DFT-r2SCAN run on intermetallic La₆RuIr₂Pd in R3 finished: mean ε2 over 800–2500 nm (interband only, no Drude term) = 30
DFT-r2SCAN run on FeRh4Zn2Si in P4/mmm finished: mean ε2 over 800–2500 nm (interband only, no Drude term) = 26
DFT-r2SCAN run on BaGa2Sn2 in I4/mmm finished: mean ε2 over 800–2500 nm (interband only, no Drude term) = 13
DFT-r2SCAN run on intermetallic LiIr₃ in Imm2 finished: mean ε2 over 800–2500 nm (interband only, no Drude term) = 50